DFT results

| formula | space group | functional | energy of mixing from KInGe2O6 and KInSi2O6 in the C2/c structure [meV/atom] |
|---|---|---|---|
| GeInKO6Si | C2, No. 5 | HSE06 | 3.465 |